Computed values

When AlB2-type MgB2 (P6/mmm) (spin-orbit: if heavy) is calculated with DFT-r2SCAN, the r2SCAN logarithmically averaged phonon energy ħω_log, with the spin-orbit coupling correction if any is 61.4 meV, the London magnetic penetration depth of the defect-free crystal (r2SCAN plus any SOC correction) is 36 nm, the r2SCAN superconducting coherence length in the clean limit, including any spin-orbit correction is 49 nm, the relative width of the superconducting gap distribution on the Fermi surface in r2SCAN, with any spin-orbit coupling correction is 181 % and the λep⟨(ħω)²⟩ in r²SCAN, including any correction for spin–orbit coupling is 2929 meV².
When Cs2Rb2HgSb2 (R-3m) is calculated with r2SCAN+rVV10, the V/N is 51 Å³/atom.
When rocksalt NbC (Fm-3m) (+2.25% uniaxial strain along [111]) is calculated with optB88-vdW, the lowest optical-branch frequency at the BZ center (negative for an imaginary mode) is 494.8 cm⁻¹.
When BaSn2O3 (Imma) is calculated with r2SCAN with spin–orbit coupling (remark: The undoped crystal's own electrons and holes change the coefficient by 10 μV/K or more up to 10¹⁸ per cm³ at 900 K, and the second set's often at heavier doping and lower temperature too. Those values hang on the gap, and on giving electrons and holes the same relaxation time. r2SCAN usually makes a gap too narrow. HSE06 gives these bands a gap of 1.28 eV), the relaxation-time-normalized electrical conductivity of the undoped crystal parallel to the a axis at 600 K is 0.0016 ×10¹⁸ per Ω m s, the relaxation-time-normalized electrical conductivity of the undoped crystal parallel to the a axis at 900 K is 0.057 ×10¹⁸ per Ω m s, the undoped electrical conductivity over relaxation time along the b axis at 600 K is 0.00068 ×10¹⁸ per Ω m s, the undoped electrical conductivity over relaxation time along the b axis at 900 K is 0.025 ×10¹⁸ per Ω m s, the ratio of c-axis electrical conductivity to relaxation time at 600 K without doping is 0.00055 ×10¹⁸ per Ω m s and the ratio of c-axis electrical conductivity to relaxation time at 900 K without doping is 0.020 ×10¹⁸ per Ω m s.
When conduction electrons in MgHfPd2Bi2 (I-42d) is calculated with r2SCAN with spin–orbit coupling (remark: The undoped crystal's own electrons and holes change the coefficient by 10 μV/K or more up to 10¹⁹ per cm³ at 300 K, up to 10²⁰ at 600 K and up to 10²⁰ at 900 K, and the second set's often at heavier doping and lower temperature too. Those values, of which some even have their sign reversed, hang on the overlap, and on giving electrons and holes the same relaxation time. HSE06 gives these bands no gap), the peak relaxation-time-normalized power factor at 300 K is 10 ×10¹⁰ W/(m K² s), the peak relaxation-time-normalized power factor at 600 K is 30 ×10¹⁰ W/(m K² s) and the peak relaxation-time-normalized power factor at 900 K is 47 ×10¹⁰ W/(m K² s).
When CaLaGeSn (Amm2) is calculated with AM05, the calculated electronic band gap is 0.0 eV.
When BaCa4Te5 (C2/m) (-4.5% biaxial strain in the (001) plane) is calculated with DFT-r2SCAN, the lowest optical-branch frequency at the BZ center (negative for an imaginary mode) is 58.95 cm⁻¹.
We ran MACE-MPA-0 (machine-learned potential) on Cs2HgSnS4 (C2) (remark: without LO-TO splitting) and found that its top zone-centre optical mode is 334 cm⁻¹.